ScTiFe2Re2 (Imm2) / SOGGA / volume of the conventional unit cell (12 atoms) 173.6 Å³ / volume per atom 14.47 Å³
Nd2ThN3 (I4/mmm, No. 139) / PBEsol / unit cell volume (12 atoms) 200.5 Å³
copper disulfide (Pnnm, No. 58) / PBE / unit cell volume 100.3 Å³ / number of atoms in the cell 6
Ni4Cu (I4/m, No. 87) / EAM (force field) / unit cell volume (10 atoms) 110.8 Å³
KLiO2 (P63/mmc) / r²SCAN / cell volume V 101.9 Å³ / number of formula units Z 2
ilmenite-type sodium manganese trichloride / PBE / unit-cell volume (hexagonal axes) 720.3 Å³ / number of atoms in the cell 30
Pb2SnHfO6 (P4/mmm, No. 123) / MACE-MPA-0 (machine-learned potential) / cell volume V 141.7 Å³ / number of atoms in the cell 10
Pt2Al3 (P-3m1, No. 164) / PBE / unit cell volume (Z = 1) 81.50 Å³
Zn3Cd3Se2Te4 (P3m1, No. 156) / PET-MAD-S 1.6 (machine-learned potential) / unit cell volume 357.2 Å³ / number of formula units Z 1 / volume per atom 29.77 Å³
La2N (R-3m, No. 166) / LDA / volume of the unit cell (hexagonal axes) 221.1 Å³ / number of atoms in the cell 9
molybdenum trichloride (Pm-3m, No. 221) / PBEsol / volume of the conventional unit cell 105.0 Å³ / number of atoms in the cell 4
cubic cadmium selenide (F-43m, No. 216) / PBEsol / volume of the conventional unit cell (Z = 4) 225.9 Å³ / volume per atom 28.23 Å³
Ti2Fe2Ni2GaAl (P-4m2) / PBEsol / volume of the unit cell 96.68 Å³ / number of formula units Z 1
β-indium monoselenide (P63/mmc, No. 194) / PET-OMat-S+D3(BJ) (machine-learned potential) / conventional cell volume 236.3 Å³ / number of formula units Z 4
CsZnSbCl6 (P312) / SCAN+rVV10 / unit cell volume (Z = 1) 292.6 Å³
antipovite (Cu5O2(PO4)2) / r2SCAN+U / unit cell volume (17 atoms) 188.2 Å³ / volume per atom 11.07 Å³
YMn2As2 (P-3m1, No. 164) / r²SCAN / cell volume 101.1 Å³ / number of atoms in the cell 5 / volume per atom 20.21 Å³
In3Ga2BSb6 (P3m1) / r²SCAN / cell volume (Z = 1) 363.3 Å³
RbBaGdH6 (P-62m, No. 189) / r²SCAN / volume of the unit cell 280.1 Å³ / number of atoms in the cell 18
titanium diantimonide (I4/mcm, No. 140) / r2SCAN+rVV10 / unit-cell volume (Z = 4) 257.0 Å³
Mn5FeCo6 (Cmmm) / MEAM (force field) / conventional cell volume (24 atoms) 273.9 Å³
Pt5AgP (P4/mmm, No. 123) / r²SCAN / unit cell volume (Z = 1) 108.6 Å³
AlB7N8 (Imm2, No. 44) / PET-MAD-S 1.6+D3(BJ) (machine-learned potential) / volume of the unit cell (32 atoms) 313.1 Å³ / volume per atom 9.783 Å³
SrCa2Br6 (C2/m, No. 12) / PBE / volume of the unit cell 704.9 Å³ / number of atoms in the cell 18
CdMg2CuO4 (Pm) / PBEsol / volume of the conventional unit cell 101.7 Å³ / number of atoms in the cell 8
CdHg2ZnTe4 (Cm, No. 8) / PET-MAD-S 1.6 (machine-learned potential) / volume of the unit cell 538.8 Å³ / number of formula units Z 2
Mn2RuC6As6 (P-31m, No. 162) / N12 / cell volume V 307.0 Å³ / number of atoms in the cell 15 / volume per atom 20.46 Å³
V12ZnHg3N2 (I4mm, No. 107) / PBEsol / unit cell volume 465.4 Å³ / number of formula units Z 2
CaPd5P (P4/mmm, No. 123) / r²SCAN / volume of the conventional unit cell 112.7 Å³ / number of atoms in the cell 7
Cs2RbFe2F7 (I4/mmm, No. 139) / PBE+U / volume of the conventional unit cell (Z = 2) 436.8 Å³
Y3Cu4Ge4 (Immm) / PET-OMat-S (machine-learned potential) / unit-cell volume 389.8 Å³ / number of atoms in the cell 22
CsCuHfS3 (Cmcm, No. 63) / r²SCAN / cell volume (Z = 4) 571.4 Å³ / volume per atom 23.81 Å³